Q: What does hybrid DFT (HSE06) give for CoGe2 in I4/mmm?
A: The unit-cell volume (6 atoms) is 82.16 Å³.

Q: What does DFT (r2SCAN) give for LaRhNiGa2 in P4/nmm, tetragonal?
A: The unit-cell volume is 179.6 Å³ and the number of formula units Z is 2.